Simulation summary

Task: estimate the r²SCAN+U result for CaLaFeSnO6 (Pc).
Answer: electrons per atom (filled shells, La 5d) 1.2, band centre from the valence band top (filled shells, La 5d) -2.71 eV, electrons per atom (filled shells, La 4f) 0.2, band centre from the valence band top (filled shells, La 4f) -1.82 eV, electrons per atom (filled shells, Fe 3d) 5.6 and band centre from the valence band top (filled shells, Fe 3d) -5.55 eV

Task: estimate the r2SCAN result for Ir2SnGe (P2_1/c).
Answer: electrons per atom (filled shells, Ir 5d) 8.1, band centre from the Fermi level (filled shells, Ir 5d) -2.82 eV, electrons per atom (filled shells, Sn 5s) 1.4, band centre from the Fermi level (filled shells, Sn 5s) -7.90 eV, electrons per atom (filled shells, Sn 5p) 2.5 and band centre from the Fermi level (filled shells, Sn 5p) -3.86 eV

Q: What does r2SCAN give for Cs3Ca2CdF9 (P-3m1)?
A: The electrons per atom (filled shells, Cs 5p) is 5.9, the band centre from the valence band top (filled shells, Cs 5p) is -4.57 eV, the electrons per atom (filled shells, Cd 4d) is 10, the band centre from the valence band top (filled shells, Cd 4d) is -4.44 eV, the electrons per atom (filled shells, F 2p) is 5.8 and the band centre from the valence band top (filled shells, F 2p) is -0.94 eV.

Q: What does r2SCAN give for IrPt2Cu (Cmmm)?
A: The electrons per atom (filled shells, Ir 5d) is 7.9, the band centre from the Fermi level (filled shells, Ir 5d) is -3.26 eV, the electrons per atom (filled shells, Pt 5d) is 8.9, the band centre from the Fermi level (filled shells, Pt 5d) is -3.70 eV, the electrons per atom (filled shells, Cu 3d) is 9.8 and the band centre from the Fermi level (filled shells, Cu 3d) is -2.14 eV.

Q: What does r²SCAN+U give for Cs2KNpF6 (R-3m)?
A: The electrons per atom (filled shells, Cs 5p) is 5.9, the band centre from the valence band top (filled shells, Cs 5p) is -10.05 eV, the electrons per atom (filled shells, K 3p) is 6.0, the band centre from the valence band top (filled shells, K 3p) is -13.86 eV, the electrons per atom (filled shells, Np 6d) is 1.0 and the band centre from the valence band top (filled shells, Np 6d) is -6.30 eV.

Task: estimate the r2SCAN result for TcPt3 (I4/mmm).
Answer: electrons per atom (filled shells, Tc 4d) 6.0, band centre from the Fermi level (filled shells, Tc 4d) -2.94 eV, electrons per atom (filled shells, Pt 5d) 8.9 and band centre from the Fermi level (filled shells, Pt 5d) -3.89 eV

Q: What does r2SCAN give for LaYZn2As2O2 (P4mm)?
A: The electrons per atom (filled shells, La 5d) is 1.4, the band centre from the valence band top (filled shells, La 5d) is -4.25 eV, the electrons per atom (filled shells, La 4f) is 0.2, the band centre from the valence band top (filled shells, La 4f) is -3.20 eV, the electrons per atom (filled shells, Y 4d) is 1.3 and the band centre from the valence band top (filled shells, Y 4d) is -4.29 eV.

Task: estimate the r²SCAN+rVV10 result for BaCuAsSe3 (P2_1/m).
Answer: electrons per atom (filled shells, As 4p) 2.6, electrons per atom (filled shells, Se 4p) 4.8 and band centre from the valence band top (filled shells, Se 4p) -3.28 eV

Task: estimate the r2SCAN result for Pd2TiSi (Cmcm).
Answer: electrons per atom (filled shells, Pd 4d) 9.2, band centre from the Fermi level (filled shells, Pd 4d) -4.11 eV, electrons per atom (filled shells, Ti 3d) 2.8, band centre from the Fermi level (filled shells, Ti 3d) -1.96 eV, electrons per atom (filled shells, Si 3p) 3.0 and band centre from the Fermi level (filled shells, Si 3p) -4.25 eV

Q: What does r²SCAN+U give for MnTaO3F (P-1)?
A: The electrons per atom (filled shells, F 2p) is 5.7 and the band centre from the valence band top (filled shells, F 2p) is -4.91 eV.

Task: estimate the r²SCAN+U result for Fe2V4O13 (P2_1/c).
Answer: electrons per atom (filled shells, Fe 3d) 5.5, band centre from the valence band top (filled shells, Fe 3d) -5.58 eV, electrons per atom (filled shells, V 3d) 2.9, band centre from the valence band top (filled shells, V 3d) -3.25 eV, electrons per atom (filled shells, O 2p) 4.8 and band centre from the valence band top (filled shells, O 2p) -2.32 eV

Task: estimate the r²SCAN+rVV10 result for LiHgI (Cmcm).
Answer: electrons per atom (filled shells, Hg 5d) 10, band centre from the valence band top (filled shells, Hg 5d) -5.65 eV, electrons per atom (filled shells, I 5p) 5.7 and band centre from the valence band top (filled shells, I 5p) -2.34 eV

Task: estimate the r2SCAN result for YNi2Sn2 (I4/mmm).
Answer: electrons per atom (filled shells, Sn 5p) 3.1 and band centre from the Fermi level (filled shells, Sn 5p) -3.21 eV

Task: estimate the r2SCAN result for Ca3Ru4Sn4 (I-43m).
Answer: electrons per atom (filled shells, Ru 4d) 7.6, band centre from the Fermi level (filled shells, Ru 4d) -2.18 eV, electrons per atom (filled shells, Sn 5s) 1.5, band centre from the Fermi level (filled shells, Sn 5s) -7.77 eV, electrons per atom (filled shells, Sn 5p) 3.1 and band centre from the Fermi level (filled shells, Sn 5p) -2.72 eV

Q: What does r2SCAN give for Ir2GeAs (Pmc2_1)?
A: The electrons per atom (filled shells, As 4s) is 1.6, the band centre from the Fermi level (filled shells, As 4s) is -12.52 eV, the electrons per atom (filled shells, As 4p) is 3.3 and the band centre from the Fermi level (filled shells, As 4p) is -5.27 eV.

Q: What does r2SCAN give for Cu2AlSeS2 (Cc)?
A: The electrons per atom (filled shells, Cu 3d) is 9.6, the band centre from the Fermi level (filled shells, Cu 3d) is -2.15 eV, the electrons per atom (filled shells, Al 3p) is 1.6, the electrons per atom (filled shells, Se 4p) is 4.8, the band centre from the Fermi level (filled shells, Se 4p) is -3.25 eV and the electrons per atom (filled shells, S 3p) is 4.8.